DFT results

Q: What does DFT (PBEsol) give for TiRhAs (F-43m)?
A: The volume of the unit cell is 197.6 Å³, the number of formula units Z is 4 and the volume per atom is 16.46 Å³.

Q: What does DFT (PBE) give for C15 PrPt2?
A: The volume of the unit cell (24 atoms) is 481.4 Å³ and the volume per atom is 20.06 Å³.

Task: estimate the DFT (r2SCAN) result for PtSbAs (P2_13).
Answer: volume of the unit cell 245.4 Å³ and number of formula units Z 4

Q: What does MACE-MPA-0 (machine-learned potential) give for Rh2CdPb3 (Fmm2)?
A: The volume of the unit cell is 528.3 Å³ and the number of atoms in the cell is 24.

Q: What does DFT (r2SCAN) give for Ti2VB4C (R-3m)?
A: The volume of the unit cell (hexagonal axes, 24 atoms) is 207.4 Å³.

Task: estimate the GFN1-xTB (tight binding) result for SiGe (P6_3/mmc).
Answer: volume of the unit cell 74.34 Å³ and number of formula units Z 2

Task: estimate the DFT-LDA result for SrPdAuSiGe (C2).
Answer: volume of the unit cell (Z = 2) 189.7 Å³

Q: What does MACE-MPA-0 (machine-learned potential) give for tetragonal scheelite NaO4I?
A: The volume of the unit cell is 383.5 Å³, the number of formula units Z is 4 and the volume per atom is 15.98 Å³.

Task: estimate the vdW-DF-cx result for Ba2Ag3Se2P2 (I4/mmm).
Answer: volume of the unit cell (Z = 2) 451.1 Å³

Task: estimate the SevenNet-l3i5 (machine-learned potential) result for YInN2 (Pmmm).
Answer: volume of the unit cell (12 atoms) 168.0 Å³

Q: What does PET-OMat-S (machine-learned potential) give for Mg3Li2Au (P-3m1)?
A: The volume of the unit cell is 109.7 Å³, the number of formula units Z is 1 and the volume per atom is 18.28 Å³.

Q: What does r2SCAN+rVV10 give for SnGe3Pb5C (R3m)?
A: The volume of the unit cell (hexagonal axes, Z = 3) is 815.4 Å³ and the volume per atom is 27.18 Å³.